[r²SCAN] Ga6IrRu5 (No. 71): dip position in the reflection spectrum = 630 nm, dip reflectivity R_dip = 25 %
[r²SCAN with spin–orbit coupling] VNi4Pt4 (I4/mmm): vanadium orbital moment m_orb for S ∥ c = 0.001 μB, m_orb(V) for M ∥ [110] = -0.004 μB
[r²SCAN] Zn8Au2Pd (No. 44): electronic density of states at the Fermi level N(EF) = 0.25 per eV per atom
[r²SCAN] anti-NiAs-type rhodium monoboride: lowest optical-branch frequency at the BZ center (negative for an imaginary mode) = 209.3 cm-1
[r²SCAN] ScCuAgF6 (No. 15): VB1–VB2 splitting in the spin channel of the VBM = 0.00 eV
[r²SCAN] PtSr4N (No. 15) (remark: metallic, and in good metals electrons carry most of the heat): bulk/shear modulus ratio = 2.01, longitudinal sound velocity = 3.34 km s⁻¹, shear sound velocity = 1.83 km s⁻¹, Debye velocity = 2.04 km s⁻¹, Debye temperature (ΘD) = 195 K, minimum lattice thermal conductivity = 0.40 W/(m·K)
[r²SCAN+rVV10] ZnNa2Br4 (No. 62): enthalpy of formation = -1.5 eV/atom
[HSE06] Ba3Sn2P4 (P21/c): computed smallest direct band-gap energy Eg,dir = 1.55 eV, computed E_gap with SO coupling = 1.45 eV, computed SOC-corrected minimum direct gap = 1.55 eV
[r²SCAN+rVV10] AuSrSb (No. 194): Im ε_inter at ħω = 3 eV = 10, Im ε_inter at ħω = 5 eV = 6.0
[r²SCAN] RuMnBaAs2 (No. 119): average volume per atom = 21 Å^3/atom
[r²SCAN+rVV10] C4H12Br4Se2Te (No. 14): ΔE_hull = 32 meV/atom, cohesion energy = 3.38 eV/atom, mass density = 3.12 g cm⁻³, E_form (SOC) = -0.220 eV/atom
[r²SCAN] ordered NbW0.5Mo0.5 (No. 35): average volume per atom = 17 Å^3/atom